Computed values

formula; symmetry; theory; result
BiTi2Hf; P4/mmm; r²SCAN; net magnetic moment per f.u. 0.00 μB
Fe2Pd4Pt3; C2/m; r²SCAN; total spin moment 9.07 μB/formula unit